Simulation summary

| compound | symmetry | theory | result |
|---|---|---|---|
| Sc2Ga2AlN5 | No. 12 | MACE-MPA-0+D3(BJ) (machine-learned potential) | unit cell volume 200.8 Å³; number of formula units Z 2 |
| orthorhombic calcium chloride | No. 58 | PW91 | unit cell volume 173.5 Å³; number of atoms in the cell 6; volume per atom 28.92 Å³ |
| Nd2CuO4-type La2PdO4 | - | DFT-r2SCAN | conventional cell volume 207.9 Å³; number of atoms in the cell 14 |
| antifluorite magnesium germanide | - | DFT-HSE06 | cell volume 259.7 Å³; number of atoms in the cell 12 |
| NiCuAl2 | No. 160 | DFT (LDA) | unit cell volume (hexagonal axes) 152.7 Å³; number of atoms in the cell 12 |
| K5Ba2Sb3 | No. 139 | DFT-PBEsol | unit cell volume (Z = 2) 857.5 Å³ |
| Sc2ZrPb3B4 | P-6m2 | DFT-r2SCAN | unit cell volume (Z = 1) 166.8 Å³ |
| α-tin monosulfide | - | DFT-r2SCAN | unit cell volume (8 atoms) 204.9 Å³ |
| orthorhombic germanium monosulfide | No. 62 | rVV10 | unit cell volume (8 atoms) 177.2 Å³ |
| Si4H9Cl5 | No. 1 | r2SCAN+D4 | cell volume V (Z = 1) 344.3 Å³ |
| RbAgSnBi2 | Pnma | r2SCAN+rVV10 | volume of the unit cell 660.4 Å³; number of atoms in the cell 20; volume per atom 33.02 Å³ |
| KLi3H4Se4 | P2 | DFT-HSE06 | conventional cell volume 257.2 Å³; number of atoms in the cell 12 |